DFT results

1. LiIrO3 in C2/m: r²SCAN total spin moment per formula unit 0.00 μB
2. Ti3W4ZrSi8 in Pm, No. 6: LDA total spin moment per formula unit 0.00 μB
3. indium oxybromide in P4/nmm, No. 129: vdW-DF3-opt2 total spin moment per formula unit 0.00 μB
4. ZnO in I-43d: HSE06 total spin moment per formula unit 0.00 μB
5. NiV4B4 in Immm, No. 71: PBEsol total spin moment per formula unit 0.00 μB
6. MoSnSe5 in C2, No. 5: r²SCAN+rVV10 total spin moment per formula unit 0.00 μB
7. Co2Hf in P63/mmc, No. 194: r²SCAN total spin moment per formula unit 2.27 μB
8. Hf2Ge2SbTe in P4/nmm, No. 129: r²SCAN+rVV10 total spin moment per formula unit 0.00 μB
9. TlLiO2 in R-3m, No. 166: r²SCAN+rVV10 total spin moment per formula unit 0.00 μB
10. FeCoBa2O6 in P4mm, No. 99: r²SCAN+U total spin moment per formula unit 7.05 μB
11. NaSb in P21/c, No. 14: r²SCAN+rVV10 total spin moment per formula unit 0.00 μB
12. SnMoO4 in I41md: r²SCAN total spin moment per formula unit 2.00 μB
13. bismuth fluoride in P-3m1, No. 164: r²SCAN total spin moment per formula unit 0.00 μB
14. Ni6Mn in C2/m, No. 12: LDA (remark: another spin order may be lower) total spin moment per formula unit 5.00 μB
15. CaMo3O13P3 in P21/m, No. 11: r²SCAN+U total spin moment per formula unit 3.0 μB
16. PdRaF4 in P42/mmc, No. 131: r²SCAN+rVV10 total spin moment per formula unit 0.00 μB